Calculated properties

BrCa2H3 in P-3m1 by r2SCAN+U ΔSCF, scaled to measurement -> estimated position of the lowest-energy 4f–5d absorption of trivalent cerium 2.72 eV
Ca2N3P in Cmce by r2SCAN+U ΔSCF, scaled to measurement -> estimated position of the lowest-energy 4f–5d absorption of trivalent cerium 2.39 eV